First-principles data

| Crystal | Symmetry | System | Functional | Mean isomer shift against CaSnO3 or SnO2 [mm/s] |
|---|---|---|---|---|
| Ca$_3$Ag$_4$Sn$_4$ | Immm | Mössbauer signal from 119Sn nuclei | r2SCAN meta-GGA | 1.94 |
| Sr$_2$Cu$_3$ZnSn$_4$ | P$\bar{4}$m2 | Mössbauer signal from 119Sn nuclei | r2SCAN meta-GGA | 1.94 |
| Sr$_2$Sn$_2$AsP | P4mm | Mössbauer signal from 119Sn nuclei | r²SCAN+rVV10 | 2.35 |
| Sr$_2$Ir$_4$InSn$_3$ | P$\bar{4}$m2 | Mössbauer signal from 119Sn nuclei | r2SCAN meta-GGA | 1.57 |
| Ni$_2$AuSn$_4$ | R$\bar{3}$m | Mössbauer signal from 119Sn nuclei | r2SCAN meta-GGA | 1.92 |
| Sr$_2$Zn$_4$Sn$_3$Bi | P$\bar{4}$m2 | Mössbauer signal from 119Sn nuclei | r2SCAN meta-GGA | 1.97 |
| Ti$_3$Sn$_2$V(PO$_4$)$_6$ | R3 | Mössbauer signal from 119Sn nuclei | r2SCAN meta-GGA | 3.78 |
| Sn2SiS4 | P21/c | 119Sn Mössbauer spectrum | r²SCAN+rVV10 | 3.63 |
| BaIr$_4$Sn$_6$ | I$\bar{4}$2m | Mössbauer signal from 119Sn nuclei | r2SCAN meta-GGA | 1.81 |
| YNbNi$_2$Sn$_2$ | Pmn2$_1$ | Mössbauer signal from 119Sn nuclei | r2SCAN meta-GGA | 1.57 |
| YNi$_4$Sn$_6$ | I$\bar{4}$2m | Mössbauer signal from 119Sn nuclei | r2SCAN meta-GGA | 1.98 |
| Ca$_2$In$_3$Sn$_3$ | Pmmm | Mössbauer signal from 119Sn nuclei | r2SCAN meta-GGA | 2.50 |
| Cs$_2$Sn$_3$Br$_8$ | C2/m | Mössbauer signal from 119Sn nuclei | r²SCAN+rVV10 | 4.08 |
| Ba2Au2Sn3 | Cmcm | 119Sn Mössbauer spectrum | r2SCAN meta-GGA | 2.10 |
| Sr$_2$Rh$_3$IrSn$_4$ | P$\bar{4}$m2 | Mössbauer signal from 119Sn nuclei | r2SCAN meta-GGA | 1.70 |
| La$_2$Rh$_4$Sn$_3$As | P$\bar{4}$m2 | Mössbauer signal from 119Sn nuclei | r2SCAN meta-GGA | 1.71 |
| Sr$_4$TlSn$_3$ | Pmm2 | Mössbauer signal from 119Sn nuclei | r2SCAN meta-GGA | 1.98 |
| NaLaSn$_2$Se$_4$ | P2/m | Mössbauer signal from 119Sn nuclei | r²SCAN+rVV10 | 3.98 |
| In$_5$Ga$_2$Sn$_5$ | C2/m | Mössbauer signal from 119Sn nuclei | r2SCAN meta-GGA | 2.77 |